Simulation summary

crystal  space group  case  method  remark  result
ilmenite-type TiSnO3  R-3  interstitial hydrogen  DD-RSH-CAM  -  transition level above valence band (+1/0) 1.54 eV; transition level above valence band (0/-1) 2.06 eV
amorphous (ZrO2)0.675(Nb2O5)0.325  -  -  DFT-r2SCAN  a learned potential made the glass  static dielectric constant 23.131
Ca6VN5  P63/mcm  -  DFT-r2SCAN  -  hole mass (in the ab plane) 10 m_e; hole mass (along c) 0.63 m_e
Na2Mn2SnS6  C2/m  -  r2SCAN + spin-orbit coupling  -  magnetic anisotropy constant 0.62 MJ/m³; magnetic anisotropy energy 0.45 meV per magnetic atom
C3H7SbO2  P-1  -  vdW-DF2  -  calculated band gap 3.6 eV
Ca-Ni-Ga compound CaNi4Ga  Cmmm  -  DFT-r2SCAN  -  unscreened plasma energy of free electrons 4.30 eV; least unscreened plasma energy over polarisations 3.84 eV; lowest plasmon 12.97 eV; plasmonic quality −ε1/ε2 at 633 nm 0.31; sunlight absorbed by an opaque piece 37 %; daylight through a 10 nm film 25 %
Pb2CdSnTe4 (lead cadmium tin telluride)  R3m  -  DFT-PBEsol  -  lowest optical phonon at the zone centre (negative if imaginary) 43.24 cm⁻¹
YRuO4 (yttrium ruthenium oxide)  P2_1/c  -  DFT-r2SCAN  -  electron density of states mass 1.6 m_e; effective density of conduction states at 300 K 5.1e+19 per cm³; distance to the next conduction band of its spin 0.00 eV; hole mass 5.4 m_e; hole density of states mass 6.4 m_e; effective density of valence states at 300 K 4.1e+20 per cm³